According to DFT (PBEsol), Cs6OI4 (R-3c) has a unit cell volume (hexagonal axes, 66 atoms) of 3173 Å³ and a volume per atom of 48.07 Å³.
According to r2SCAN meta-GGA, Ni3V (Pmmn) has a volume of the conventional unit cell (Z = 2) of 86.88 Å³.
According to rVV10, TaSe2 (R-3m) has a unit cell volume (hexagonal axes) of 209.0 Å³ and a number of atoms in the cell of 9.
At the TM level, Zr2Hf (P6/mmm) shows a cell volume (3 atoms) of 66.86 Å³ and a volume per atom of 22.29 Å³.
At the DFT (PBEsol) level, Co2O3 (Ia-3) shows a conventional cell volume of 688.1 Å³ and a number of atoms in the cell of 80.
At the r2SCAN+rVV10 level, CaSrSb (I4/mmm) shows a conventional cell volume (12 atoms) of 409.0 Å³ and a volume per atom of 34.08 Å³.
According to HSE06 hybrid DFT, Pd3CoSi8 (Cmmm) has a conventional cell volume (Z = 2) of 354.3 Å³.
At the r2SCAN meta-GGA level, Nb3C (Pmmn) shows a volume of the unit cell of 122.2 Å³ and a number of atoms in the cell of 8.